Compound & Symmetry & Method & Result \\
\hline
InTiF4 & P21 & r2SCAN+U & unit cell volume (Z = 2) 221.8 Å³; volume per atom 18.48 Å³ \\
niobium molybdenum vanadium sulfide NbMoV$_{2}$S$_{8}$ & Pmmm & SevenNet-l3i5 (machine-learned potential) & volume of the unit cell 225.3 Å³; number of atoms in the cell 12; volume per atom 18.77 Å³ \\
beryllium cadmium zinc telluride BeCd$_{2}$Zn$_{3}$Te$_{6}$ & P3m1 & hybrid DFT (HSE06) & cell volume (12 atoms) 359.0 Å³ \\
beryllium fluoride BeF$_{2}$ & I-42d & DFT-PBE & cell volume V 165.0 Å³; number of atoms in the cell 12 \\
CaCd$_{5}$ intermetallic & P6/mmm & MS-B86bl & cell volume V (6 atoms) 145.5 Å³ \\
Hf3Ta4C6Cl2 & P-3m1 & r2SCAN+rVV10 & conventional cell volume 198.3 Å³; number of atoms in the cell 15 \\
Ca$_{3}$In$_{2}$Ga intermetallic & Cmmm & DFT-PBEsol & cell volume V 312.8 Å³; number of atoms in the cell 12; volume per atom 26.07 Å³ \\
orthorhombic Li₂ZnGeS₂Se₂ & Fmm2, orthorhombic & DFT-PBEsol & unit cell volume (Z = 4) 671.5 Å³ \\
zirconium aluminum boride Zr$_{4}$AlB$_{7}$ & P-6m2 & DFT (r2SCAN) & cell volume V (12 atoms) 134.6 Å³ \\
rubidium sodium cadmium selenide RbNaCdSe$_{2}$ & P3m1 & DFT (r2SCAN) & unit-cell volume 150.1 Å³; number of formula units Z 1 \\
CoNi3Al4 & R3 & MACE-MPA-0 (machine-learned potential) & unit-cell volume (hexagonal axes) 293.0 Å³; number of atoms in the cell 24 \\
Ga$_{2}$Al$_{5}$P$_{4}$As$_{3}$ & R3m & PET-OMat-S (machine-learned potential) & cell volume (hexagonal axes) 924.1 Å³; number of formula units Z 3 \\
CoIn$_{2}$ intermetallic & Fddd & r2SCAN+rVV10 & cell volume (Z = 16) 852.9 Å³ \\
Al$_{2}$AsSb & P-4m2 & DFT-PBE & unit cell volume 107.1 Å³; number of formula units Z 1 \\
BaSnRu2O6 & Imm2 & DFT-PBE & cell volume V 257.0 Å³; number of formula units Z 2 \\
Mg$_{4}$NiPd intermetallic & P4/mmm & DFT (r2SCAN) & cell volume 102.7 Å³; number of atoms in the cell 6 \\